DFT results

compound & symmetry & functional & result \\
\hline
Pd7 Se2 & P2$_1$/c & r2SCAN+rVV10 & cell volume 280.3 Å³; number of formula units Z 2 \\
Nb1 Pd2 Ta1 & P4/mmm & r2SCAN+SOC & cell volume 64.29 Å³; number of formula units Z 1 \\
tetragonal thallium monoselenide & - & PET-MAD (a learned potential that was trained on r2SCAN), at its own relaxed structure and not DFT's & cell volume 472.6 Å³; number of formula units Z 8 \\
Gd1 Zn2 & Imma & PBE & cell volume 247.4 Å³; number of formula units Z 4 \\
lead titanate (PbTiO$_3$) & R$\bar{3}$c & r2SCAN & cell volume (hexagonal axes) 366.8 Å³; number of atoms in the cell 30; volume per atom 12.23 Å³ \\
Co6 Nb6 Ta1 & R$\bar{3}$m & SevenNet-l3i5 (machine-learned potential) & cell volume (hexagonal axes, Z = 3) 564.9 Å³ \\
Br6 Cd1 K1 Sb1 & P312 & PBEsol & cell volume (9 atoms) 316.7 Å³ \\
Al2 Au2 S3 Se1 & Pm & r2SCAN+D3(BJ) & cell volume 183.2 Å³; number of formula units Z 1; volume per atom 22.90 Å³ \\
Cd1 S3 Zn2 & Cc & r2SCAN+rVV10 & cell volume (24 atoms) 505.2 Å³ \\
Al4 Pd1 Ru3 & Im$\bar{3}$m & r2SCAN & cell volume 214.0 Å³; number of formula units Z 2 \\
La4 O1 S5 & Cm & PBE & cell volume 516.7 Å³; number of atoms in the cell 20; volume per atom 25.83 Å³ \\
Nb1 S4 W1 & P$\bar{6}$m2 & GFN1-xTB (tight binding) & cell volume 100.8 Å³; number of formula units Z 1 \\
Ge2 Ta1 Ti1 & Pmmm & BLYP & cell volume 70.67 Å³; number of formula units Z 1; volume per atom 17.67 Å³ \\
CrVO4-type indium phosphate & Cmcm & r2SCAN & cell volume (24 atoms) 291.8 Å³ \\
TiF2 & Fm-3m & r2SCAN & cell volume (12 atoms) 135.4 Å³; volume per atom 11.28 Å³ \\
K2CuI & Cmcm & B3LYP & cell volume (Z = 4) 699.0 Å³ \\